At the PBEsol level, Cu6 P5 Sr2 (I4/mmm, tetragonal) shows a unit cell volume (26 atoms) of 398.6 Å³. At the r²SCAN level, Fe2 O1 Te3 Zn2 (P-4m2, tetragonal) shows a volume of the conventional unit cell (Z = 1) of 183.2 Å³. According to r²SCAN, Ag1 Al1 O3 Zn1 (R3m, rhombohedral) has a conventional cell volume (hexagonal axes) of 203.4 Å³ and a number of atoms in the cell of 18. At the PBE level, C1 N3 V4 (P3m1, trigonal) shows a unit cell volume of 87.57 Å³, a number of formula units Z of 1 and a volume per atom of 10.95 Å³. According to r²SCAN, Cu1 Gd2 K1 Mo4 O16 (C2/c, monoclinic) has a unit cell volume of 1295 Å³ and a number of formula units Z of 4. According to r²SCAN, Be1 Li6 O4 (P6_3mc, hexagonal) has a cell volume V of 167.0 Å³ and a number of atoms in the cell of 22. According to PBE+D3(BJ), Au1 I4 In1 (C2/m, monoclinic) has a unit cell volume of 418.4 Å³, a number of formula units Z of 2 and a volume per atom of 34.87 Å³. According to r²SCAN+rVV10, Y2HgI6 (P-31m) has a unit-cell volume of 428.9 Å³, a number of atoms in the cell of 9 and a volume per atom of 47.66 Å³. At the r²SCAN level, Pb4 S4 Se1 Zn1 (P1, triclinic) shows a unit cell volume of 261.8 Å³ and a number of atoms in the cell of 10. At the PBEsol level, Fe2 Ni1 Pt1 (I4/mmm, tetragonal) shows a cell volume V (Z = 2) of 97.02 Å³ and a volume per atom of 12.13 Å³. According to PBE+D3(BJ), Bi1 Sb1 Te3 (P2_1/m, monoclinic) has a volume of the conventional unit cell (Z = 2) of 324.3 Å³ and a volume per atom of 32.43 Å³. According to SevenNet-l3i5 (machine-learned potential), Ag1 In1 S2 (Aem2, orthorhombic) has a unit cell volume (Z = 8) of 816.2 Å³ and a volume per atom of 25.51 Å³. According to r²SCAN+rVV10, Ba1 Br2 Hg1 O2 Pb1 (Cm, monoclinic) has a unit cell volume of 343.3 Å³, a number of atoms in the cell of 14 and a volume per atom of 24.52 Å³. At the B1WC level, In1 Pt2 Sb1 Ti2 (I-42d, tetragonal) shows a volume of the conventional unit cell of 461.7 Å³ and a number of formula units Z of 4. According to HISS, As2 W1 (C2/m, monoclinic) has a unit cell volume of 191.0 Å³ and a number of formula units Z of 4. At the r²SCAN level, TlSbO4 (Cmmm) shows a unit cell volume (12 atoms) of 158.5 Å³. At the r²SCAN level, Ba4 F10 Na1 (C2/m, monoclinic) shows a unit cell volume of 554.4 Å³ and a number of atoms in the cell of 30. At the SevenNet-l3i5 (machine-learned potential) level, Al2 B1 N3 (Immm, orthorhombic) shows a unit cell volume of 88.90 Å³ and a number of atoms in the cell of 12. At the HSE06 level, Cd1 Ga1 In1 O6 Si1 (R3, rhombohedral) shows a volume of the conventional unit cell (hexagonal axes, 30 atoms) of 320.3 Å³. At the MACE-MPA-0 (machine-learned potential) level, TlSb2 (P6/mmm) shows a cell volume of 89.32 Å³, a number of formula units Z of 1 and a volume per atom of 29.77 Å³. According to PBEsol, Cs1 Nb1 S3 (Amm2, orthorhombic) has a conventional cell volume (10 atoms) of 274.7 Å³ and a volume per atom of 27.47 Å³. At the PBEsol level, CoPt2PdSi4 (Pm) shows a volume of the unit cell (8 atoms) of 111.1 Å³. According to PBEsol, Al3 In2 N5 (R-3m, rhombohedral) has a conventional cell volume (hexagonal axes) of 299.6 Å³ and a number of formula units Z of 3. At the r²SCAN+rVV10 level, Br1 Cl1 Hg1 (P2_12_12_1, orthorhombic) shows a unit cell volume (Z = 4) of 361.8 Å³ and a volume per atom of 30.15 Å³.